First-principles data

A randomly substituted solid solution of AlAs0.745Sb0.255 [No. 216] was studied in r2SCAN+rVV10, where its alloy mixing energy E_mix equals 22.5 meV per atom, its interaction parameter of mixing Ω_mix equals 0.237 eV per shared site, its mass density equals 3.90 g/cm³ and its V/V_Vegard − 1 equals -0.1 %.
A randomly substituted solid solution of Cr0.062W0.938Te2 [No. 194] was studied in r2SCAN+rVV10, where its alloy mixing energy E_mix equals 10.4 meV per atom, its interaction parameter of mixing Ω_mix equals 0.532 eV per shared site, its net spin magnetic moment per atom equals 0.00 μB per atom, its mass density equals 9.27 g/cm³ and its V/V_Vegard − 1 equals 0.0 %.
A randomly substituted solid solution of Si0.262Ge0.738O2 [No. 136] was studied in r2SCAN, where its alloy mixing energy E_mix equals 17.0 meV per atom, its interaction parameter of mixing Ω_mix equals 0.264 eV per shared site, its mass density equals 5.78 g/cm³ and its V/V_Vegard − 1 equals 0.1 %.
A randomly substituted solid solution of Bi2S1.5Se1.5 [No. 62] was studied in r2SCAN+rVV10, where its alloy mixing energy E_mix equals 7.8 meV per atom, its interaction parameter of mixing Ω_mix equals 0.052 eV per shared site, its mass density equals 7.23 g/cm³ and its V/V_Vegard − 1 equals 0.4 %.
Within r2SCAN+rVV10, a randomly substituted solid solution of Zr0.15Mo0.85S2 [No. 160] is found to have an alloy mixing energy E_mix of 47.2 meV per atom, an interaction parameter of mixing Ω_mix of 1.111 eV per shared site, a net spin magnetic moment per atom of 0.02 μB per atom, a mass density of 4.78 g/cm³ and a V/V_Vegard − 1 of -1.2 %.
A random alloy of CaV0.5Zr0.5O3 [Pnma] was studied in r2SCAN+U, where its alloy mixing energy E_mix equals 27.1 meV per atom, its interaction parameter of mixing Ω_mix equals 0.541 eV per shared site, its net spin magnetic moment per atom equals 0.00 μB per atom, its mass density equals 4.44 g/cm³ and its V/V_Vegard − 1 equals 0.8 %.
A randomly substituted solid solution of SrNb0.25V0.75O3 [No. 221] was studied in r2SCAN+U, where its alloy mixing energy E_mix equals -64.2 meV per atom, its interaction parameter of mixing Ω_mix equals -1.712 eV per shared site, its net spin magnetic moment per atom equals 0.20 μB per atom, its mass density equals 5.47 g/cm³ and its V/V_Vegard − 1 equals 1.5 %.
Within r2SCAN, a randomly substituted solid solution of Tb0.25Lu0.75VO4 [No. 141] is found to have an alloy mixing energy E_mix of 1.1 meV per atom, an interaction parameter of mixing Ω_mix of 0.035 eV per shared site, a mass density of 6.12 g/cm³ and a V/V_Vegard − 1 of 0.0 %.
Within r2SCAN, a randomly substituted solid solution of Pt0.762Au0.238Al2 [No. 225] is found to have an alloy mixing energy E_mix of -4.6 meV per atom, an interaction parameter of mixing Ω_mix of -0.077 eV per shared site, a mass density of 7.94 g/cm³ and a V/V_Vegard − 1 of 0.1 %.
A randomly substituted solid solution of Ti2.25V0.75O5 [No. 2] was studied in r2SCAN+U, where its alloy mixing energy E_mix equals -30.9 meV per atom, its interaction parameter of mixing Ω_mix equals -0.440 eV per shared site, its net spin magnetic moment per atom equals 0.34 μB per atom, its mass density equals 4.36 g/cm³ and its V/V_Vegard − 1 equals 0.1 %.
Within r2SCAN, a randomly substituted solid solution of NiZn0.767Al0.233 [No. 221] is found to have an alloy mixing energy E_mix of 0.4 meV per atom, an interaction parameter of mixing Ω_mix of 0.005 eV per shared site, a net spin magnetic moment per atom of 0.00 μB per atom, a mass density of 8.23 g/cm³ and a V/V_Vegard − 1 of 0.0 %.
A randomly substituted solid solution of Mn0.062Zr0.938O2 [No. 14] was studied in r2SCAN, where its alloy mixing energy E_mix equals 23.1 meV per atom, its interaction parameter of mixing Ω_mix equals 1.182 eV per shared site, its net spin magnetic moment per atom equals 0.06 μB per atom, its mass density equals 5.73 g/cm³ and its V/V_Vegard − 1 equals 0.5 %.
A randomly substituted solid solution of Co0.048Hf0.952Se2 [No. 164] was studied in r2SCAN+rVV10, where its alloy mixing energy E_mix equals 18.9 meV per atom, its interaction parameter of mixing Ω_mix equals 1.250 eV per shared site, its net spin magnetic moment per atom equals 0.00 μB per atom, its mass density equals 7.38 g/cm³ and its V/V_Vegard − 1 equals 0.0 %.
Within r2SCAN+U, a randomly substituted solid solution of Mn0.75V0.25O2 [No. 62] is found to have an alloy mixing energy E_mix of -5.3 meV per atom, an interaction parameter of mixing Ω_mix of -0.086 eV per shared site, a net spin magnetic moment per atom of 0.83 μB per atom, a mass density of 4.65 g/cm³ and a V/V_Vegard − 1 of 1.0 %.
A randomly substituted solid solution of CuFe0.5Ga0.5S2 [No. 122] was studied in r2SCAN, where its alloy mixing energy E_mix equals 7.3 meV per atom, its interaction parameter of mixing Ω_mix equals 0.117 eV per shared site, its net spin magnetic moment per atom equals 0.00 μB per atom, its mass density equals 4.31 g/cm³ and its V/V_Vegard − 1 equals 0.4 %.